{"compound": "Ag2InGaTe2Se2", "space_group": "C2, monoclinic", "method": "DFT-r2SCAN", "E_f [eV atom⁻¹]": -0.43}
{"compound": "CsBaYCl6", "space_group": "P-31c, trigonal", "method": "r2SCAN+rVV10", "CBM effective mass [m0]": 6.20}
{"compound": "K3P6N11", "space_group": "P4132, cubic", "system": "vacant N site (VN), site 12d at 0.12 0.2 0.45", "method": "r2SCAN with HSE06 band edges", "remark": "further charges may be stable", "zero-phonon line (ZPL) for hole capture at q = 0 [eV]": 3.03, "Franck-Condon shift dFC for capture of a hole by a center of charge 0 [eV]": 1.19, "average phonon energy ⟨ħω⟩ for hole trapping at a defect of charge 0 [meV]": 77, "classical hole capture barrier (q = 0) [eV]": 0.71, "photoluminescence peak energy for radiative recombination of a valence-band hole with the defect in charge state 0 [eV]": 1.84, "emission linewidth at 300 K for hole capture by the 0 charge state [eV]": 0.75}
{"compound": "CaGeBr", "space_group": "R-3m", "method": "DFT-HSE06", "calculated minimum direct band gap [eV]": 0.83, "calculated band gap with SOC [eV]": 0.78}
{"compound": "Tm2Zn17", "space_group": "P63/mmc, hexagonal", "method": "DFT-r2SCAN", "plasma energy [eV]": 4.11, "RMS Fermi velocity [×10⁵ m/s]": 6.50, "product of resistivity and mean free path [×10⁻¹⁶ Ω m²]": 20.4, "minimum plasma frequency [eV]": 4.03, "maximum plasma frequency [eV]": 4.27, "resistivity–mean free path product along the best axis [×10⁻¹⁶ Ω m²]": 19.2}
{"compound": "Hf5Fe4Pt", "space_group": "P4/mmm, tetragonal", "method": "DFT-r2SCAN", "remark": "metallic, and in good metals electrons carry most of the heat", "Pugh ratio (K/G)": 2.25, "longitudinal sound velocity [km s⁻¹]": 4.35, "transverse speed of sound [km s⁻¹]": 2.30, "average sound speed v_avg [km s⁻¹]": 2.57, "T_Debye [K]": 302, "κL,min [W m⁻¹ K⁻¹]": 0.78}
{"compound": "non-crystalline Si4N2O5", "system": "Os-for-Si substitution (OsSi), mean over sites", "method": "DFT-HSE06", "remark": "this method failed its lab check in oxides; a learned potential made the glass; HSE06 spreads holes too much in silica; often metastable", "double donor level (+2/+1) above Ev [eV]": -0.15, "double donor level (+2/+1) below Ec [eV]": 5.61}
{"compound": "Na2TlVCl6", "space_group": "P1, triclinic", "method": "r2SCAN+U+rVV10", "absolute local spin moment on V including SOC [μ_B]": 1.76, "net spin moment μS from a spin-orbit calculation [μB per formula unit]": 2.00}
{"compound": "Zr2Ni2Si3", "space_group": "Cmcm", "method": "DFT-r2SCAN", "net magnetization [μ_B/atom]": 0.00}
{"compound": "Co4Pt3", "space_group": "I4/mmm, tetragonal", "method": "DFT-r2SCAN", "absorptive part of the interband relative permittivity at 0.5 eV": 82, "absorptive part of the interband relative permittivity at 0.75 eV": 51, "absorptive part of the interband relative permittivity at 1 eV": 50, "absorptive part of the interband relative permittivity at 1.25 eV": 44, "absorptive part of the interband relative permittivity at 1.5 eV": 33, "absorptive part of the interband relative permittivity at 2 eV": 24}
{"compound": "La3Ag3In", "space_group": "P-1, triclinic", "system": "neutral native La interstitial (La_i), 28-atom cell", "method": "DFT-r2SCAN", "density of states within about 0.4 eV of the Fermi energy [states/eV per atom]": 0.898}
{"compound": "MnRh2Ir8", "space_group": "C2/m, monoclinic", "method": "DFT-r2SCAN", "electronic density of states N(EF) with SO coupling [per eV per atom]": 0.93, "atomization energy per atom with SOC [eV atom⁻¹]": 6.00}
{"compound": "Ag2GeTe3", "space_group": "Cc, monoclinic", "system": "p-type transport", "method": "r2SCAN + spin-orbit coupling", "remark": "The undoped crystal's own electrons and holes change the coefficient by 10 μV/K or more up to 10¹⁹ per cm³ at 300 K, up to 10¹⁹ at 600 K and up to 10²⁰ at 900 K, and the second set's often at heavier doping and lower temperature too. Those values, of which some even have their sign reversed, hang on the gap, and on giving electrons and holes the same relaxation time. r2SCAN usually makes a gap too narrow. HSE06 gives these bands a gap of 0.27 eV", "maximum power factor per unit relaxation time (PF/τ) at 300 K [×10¹⁰ W/(m K² s)]": 5.8, "maximum power factor per unit relaxation time (PF/τ) at 600 K [×10¹⁰ W/(m K² s)]": 18, "maximum power factor per unit relaxation time (PF/τ) at 900 K [×10¹⁰ W/(m K² s)]": 26}
{"compound": "LaY3S6 (001) surface", "space_group": "P21/m, monoclinic", "system": "S-terminated, with YS beneath, from the bulk band edges", "method": "DFT-HSE06", "surface IP [eV]": 5.54}
{"compound": "Hf2TiPd2Al5", "space_group": "P4/mbm", "method": "DFT-r2SCAN", "calculated band gap with SOC [eV]": 0.00}
{"compound": "In2VF4", "space_group": "I4/mmm", "method": "r2SCAN+U", "antiferromagnetic transition temperature [K]": 30, "T_ord (mean field) [K]": 73, "Curie–Weiss θ [K]": -74, "magnon bandwidth [meV]": 13, "highest magnon speed [km s⁻¹]": 5.6}
{"compound": "BaCuMnSe3", "space_group": "Cmcm, orthorhombic", "method": "DFT-r2SCAN", "E_f [eV atom⁻¹]": -1.15}
{"compound": "Ti3GeC2 MAX phase", "method": "DFT-HSE06", "atomic volume [Å³/atom]": 12.1}
{"compound": "CrB4", "space_group": "Immm, orthorhombic", "method": "DFT-r2SCAN", "absorptive part of the interband relative permittivity at 0.5 eV": 39, "absorptive part of the interband relative permittivity at 0.75 eV": 21, "absorptive part of the interband relative permittivity at 1 eV": 15, "absorptive part of the interband relative permittivity at 1.25 eV": 11, "absorptive part of the interband relative permittivity at 1.5 eV": 12, "absorptive part of the interband relative permittivity at 2 eV": 17}
{"compound": "PtAsP", "space_group": "P213, cubic", "method": "r2SCAN shifted to the HSE06 gap", "long-wavelength limit of the optical refractive index n∞": 4.25, "ε_inf": 18.1, "index of refraction n for 589 nm light": 5.37, "photon energy hν at the 1 per micron onset of direct absorption [eV]": 1.79, "calculated onset–gap separation (E_onset − E_gap) [eV]": 0.67, "photon energy hν at the 10 per micron onset of direct absorption [eV]": 1.94}
{"compound": "Ta3Si deposited on a-Al2O3", "method": "r2SCAN with HSE06 band edges", "remark": "a learned potential made the glass; doubtful", "hole injection barrier [eV]": 4.45}
{"compound": "MgSnSb2", "space_group": "I-42d", "system": "Sn on Sb's site", "method": "r2SCAN+rVV10 with HSE06 band edges", "E_ZPL (electron capture, initial charge 0) [eV]": 0.64, "reorganization energy for electron capture by the q = 0 defect [eV]": 0.13, "⟨ħω⟩ (e⁻ capture, initial q = 0) [meV]": 21, "lower-bound estimate of the Huang–Rhys parameter S for electron trapping in charge state 0": 6.3, "classical NMP barrier (e⁻ capture, initial charge state 0) [eV]": 0.48, "PL band maximum ħω_max for radiative capture of a CBM electron in charge state 0 [eV]": 0.51}
{"compound": "PtGeSeS2", "space_group": "C2/m", "method": "r2SCAN + spin-orbit coupling", "remark": "The undoped crystal's own electrons and holes change the coefficient by 10 μV/K or more up to 10¹⁸ per cm³ at 900 K, and the second set's often at heavier doping and lower temperature too. Those values hang on the gap, and on giving electrons and holes the same relaxation time. r2SCAN usually makes a gap too narrow. HSE06 gives these bands a gap of 1.72 eV", "900 K undoped thermopower along the axis of third-highest σ [uV/K]": -338}
{"compound": "Sc2Se2S", "space_group": "C2/m, monoclinic", "system": "Br-for-Se substitution (BrSe), in the growth that favours it most", "method": "r2SCAN with HSE06 band edges", "formation energy with the Fermi level at midgap [eV]": -0.14}